According to r²SCAN, Ba3CaIrO6 in R-3c has an effective density of valence states at 300 K of 2.2e+20 per cm³, a distance to the next valence band of its spin of 0.02 eV and a distance to the valence top of the other spin of 0.15 eV. At the r²SCAN level, lithium calcium ruthenium fluoride (LiCaRuF6) in P-31c, #163 shows an effective density of valence states at 300 K of 1.8e+21 per cm³, a distance to the next valence band of its spin of 0.00 eV and a distance to the valence top of the other spin of 0.41 eV.